| Crystal | Space group | System | Functional | Distance from Co to its farthest first-shell neighbor [Å] | out-of-plane strain ε$_{⊥}$ for the (001) orientation [%] |
|---|---|---|---|---|---|
| monoclinic Co$_{3}$CuNi$_{4}$ | Cm | -3% (001) biaxial strain | r²SCAN | 2.523 | 2.231 |